According to r²SCAN+rVV10, a P-3m1 ThCu2P2(0001)/F-43m InP(111)B stack has a work of separation (WoS) of 1.29 J m⁻², a d_min (film–substrate) of 2.32 Å and a dipole-induced potential shift at the interface of 0.335 eV. According to r²SCAN+rVV10, Pmmn Cu3Al(100) on F-43m ZnSe(110) (remark: this method failed a lab check: work of separation) has a work of separation (WoS) of 0.92 J m⁻². At the r²SCAN+rVV10 level, Fm-3m Ag(111) on Pa-3 SrN2O6(111) (remark: this method failed a lab check: work of separation) shows a work of separation (WoS) of 0.330 J m⁻². At the r²SCAN+rVV10 level, Fm-3m Pt(111) on R-3m Bi2Te2S(0001) (remark: this method failed a lab check: work of separation) shows a work of separation (WoS) of 1.38 J m⁻². According to r²SCAN+rVV10, a P-3m1 Sb2Te(0001)/Fm-3m CoSi2(111) stack has a work of separation (WoS) of 0.88 J m⁻², a d_min (film–substrate) of 2.58 Å and a Φ(Sb2Te) − Φ(CoSi2) of -0.83 eV. At the r²SCAN+rVV10 level, Ia-3 Y2O3(110) on R-3c LaAlO3(11-20) shows a work of separation (WoS) of 2.32 J m⁻², a d_min (film–substrate) of 1.87 Å and a dipole-induced potential shift at the interface of -1.26 eV. According to r²SCAN+rVV10, Cmcm TiSi2(010) on P63/mmc La(0001) has a work of separation (WoS) of 3.24 J m⁻², a d_min (film–substrate) of 3.00 Å and a Φ(TiSi2) − Φ(La) of 1.88 eV. According to r²SCAN+rVV10, a P-3m1 Sb2Te(0001)/P-1 CaGe2O5(10-1) stack (remark: this method failed a lab check: work of separation) has a work of separation (WoS) of 0.45 J m⁻².